DFT results

- Bi1 Ni1 Se1 in P213, cubic, (100)-oriented surface, BiSe-terminated, with Ni beneath: r²SCAN surface energy σ 0.5 J/m2
- AuSbTe in C2/c, (010) surface: r2SCAN+rVV10 surface energy σ 0.4 J/m2